DFT results

ScPd3 on GaN(0001) / r2SCAN with HSE06 band edges (remark: this method failed its lab check) / electron Schottky barrier: 1.76 eV / hole Schottky barrier: 1.40 eV
NbW [Amm2, No. 38] / SevenNet-0 (machine-learned potential) / volume per atom: 17.1 Å³/atom
BaUNi$_2$As$_2$ [P$\bar{3}$m1, No. 164] / r²SCAN / U-site μ$_{spin}$ magnitude (incl. SOC): 1.85 μ_B / Ni-site μ$_{spin}$ magnitude (incl. SOC): 0.22 μ_B / net spin magnetic moment including spin–orbit interaction: 1.93 μB per formula unit
LaPd$_2$Ag$_3$ [P6/mmm, No. 191] / r²SCAN / optical dielectric constant (real part, 633 nm): -3.5 / imaginary permittivity ε″ at 633 nm: 10
SrZnAs$_2$O$_7$ [P2$_1$/c, No. 14] / HSE / formation energy: -1.80 eV per atom
MnIrCoAl [P4/nmm, No. 129] / PBEsol+DMFT / largest long-lived d-shell local moment in the paramagnetic state: 3.483 μ_B / largest unscreened (instantaneous) d-shell local moment: 3.663 μ_B
PrCm5N6 [C2/m] / r²SCAN / net magnetisation without the 4f contribution: 34.94 μB per formula unit / magnetic polarization J with 4f moments omitted: 2.09 T / P(E$_F$) in % without 4f magnetic moments: 47
SmBO$_3$ [P$\bar{1}$, No. 2], (1 0 0) facet, O-terminated, with O and Sm beneath, from the bulk band edges / r²SCAN (remark: 4f levels left out) / surface ionization potential: 6.27 eV
Zr$_2$GaBi$_3$ [P$\bar{4}$m2, No. 115] / r²SCAN / occupied Bi 6s band centre relative to E$_F$: -10.98 eV / Bi 6p electron count per atom (filled states): 3.3 / occupied Bi 6p band centre relative to E$_F$: -2.66 eV
MgPbF6 [R-3], on the lattice of CdPbF6 / HSE / theoretical electronic band gap: 5.08 eV
Sc$_3$P [Pnma, No. 62] / r²SCAN / rms vibrational amplitude of Sc in the a direction at 298 K: 0.087 Å / rms vibrational amplitude of Sc in the b direction at 298 K: 0.082 Å / root-mean-square displacement of scandium along the c axis at 298 K: 0.089 Å / rms vibrational amplitude of P in the a direction at 298 K: 0.073 Å / rms vibrational amplitude of P in the b direction at 298 K: 0.083 Å / root-mean-square displacement of phosphorus along the c axis at 298 K: 0.091 Å
Ga$_4$AlB$_3$P$_8$ [Pmm2, No. 25] / r²SCAN / directional harmonic mean hole mass ⟨1/m$_h$*⟩⁻¹: 0.272 m₀
C18H32MnN2O8P2 [P-1], (111) surface, ending in half a plane of H over H, from the bulk band edges / HSE / surface ionization potential: 5.12 eV
RbK2UBr6 [R3] / r2SCAN+U / theoretical electronic band gap: 2.62 eV
Ra$_2$TeH$_2$, film, in (101) orientation,, thickness ≈ 8 Å, indices referred to the ordered cell, I substituted for the outermost H / HSE / electron affinity (EA): 1.69 eV
YPdAuIn [F$\bar{4}$3m, No. 216] / r²SCAN / bulk modulus B$_0$: 107 GPa
YIn$_8$ [I4/mmm, No. 139] / r²SCAN / Y 4d electron count per atom (filled states): 2.2 / occupied Y 4d band centre relative to E$_F$: -2.35 eV / In 5s electron count per atom (filled states): 1.2 / occupied In 5s band centre relative to E$_F$: -4.89 eV / In 5p electron count per atom (filled states): 1.8 / occupied In 5p band centre relative to E$_F$: -3.55 eV
tetragonal Pt$_3$Ge (101) on orthorhombic Ca$_3$VN$_3$ (010) / r2SCAN+rVV10 / shortest nearest-neighbour distance across the interface: 1.95 Å / interface dipole: 3.02 eV
NbRu$_2$Zn [Fm$\bar{3}$m, No. 225] / r²SCAN / electronic density of states at the Fermi level N(E$_F$): 0.82 per eV per atom
CdSb$_2$ [I4$_1$22, No. 98], (2 1 1) facet / r2SCAN+rVV10 / surface formation energy: 0.49 J m⁻²
CrTiO$_4$ [C2/m, No. 12] / r2SCAN+U / Curie point T$_c$: 88 K / MFA critical temperature T$_c$: 172 K / Θ$_{CW}$: 172 K / spin-wave bandwidth: 66 meV / magnon stiffness constant D: 58 meV Å² / exchange stiffness constant A$_{ex}$: 0.68 pJ/m
Ba$_2$NiPdO$_6$ [P$\bar{3}$m1, No. 164] / PET-OMAD-S (machine-learned potential) / volume per atom: 13.8 Å³/atom
LiYbW$_2$O$_8$ [P2/c, No. 13] / r²SCAN / elastic stiffness constant C$_{46}$: 14.7 GPa
RbNa2Sn2Br7 [Imm2] / r2SCAN+rVV10 / magnitude of the Na quadrupole coupling constant: 0.516 MHz / highest NQR transition frequency for Na: 0.263 MHz / EFG V$_{zz}$ (Sn): -1.46 ×10²¹ V/m² / Sn quadrupolar asymmetry parameter η$_Q$: 0.37